Sc6Fe2Ru in Immm by DFT (r2SCAN) => V/N 19.4 Å3/atom